Simulation summary

| compound | space group | functional | result |
|---|---|---|---|
| SrCaZn2 | Pmc21, #26 | r²SCAN+rVV10 | unit-cell volume (8 atoms) 228.1 Å³ |
| TiVGe | I4/mmm | GGA-PBEsol | conventional cell volume 175.7 Å³; number of formula units Z 4; volume per atom 14.64 Å³ |
| Ta2W2Cu | I4/mmm, #139 | EAM (force field) | volume of the unit cell (Z = 2) 158.5 Å³ |
| Zr6PdSn | P3 | GGA-PBEsol | unit cell volume (24 atoms) 494.3 Å³; volume per atom 20.60 Å³ |
| Hf4TeSe3 | P1, #1 | PET-MAD-S 1.6 (machine-learned potential) | cell volume 326.4 Å³; number of atoms in the cell 16 |
| Rb2KNiF5 | P4/mbm | PBE+U | unit-cell volume 358.0 Å³; number of atoms in the cell 18 |
| Rh | R-3m, #166 | MACE-MPA-0 (machine-learned potential) | cell volume (hexagonal axes, 9 atoms) 126.9 Å³ |
| Zr4CP4 | I4/mmm, #139 | GGA-PBEsol | cell volume V 424.4 Å³; number of atoms in the cell 18 |
| NbTiN2 | Pmc21, #26 | r²SCAN | conventional cell volume (Z = 2) 82.33 Å³ |
| Sr3O2Te | P-3m1, #164 | GGA-PBEsol | unit cell volume 133.0 Å³; number of atoms in the cell 6 |
| Ga2CuIn | P4/mmm | LDA | volume of the unit cell (Z = 1) 66.71 Å³ |
| SrCaP4 | C2, #5 | r²SCAN | conventional cell volume 269.5 Å³; number of formula units Z 2 |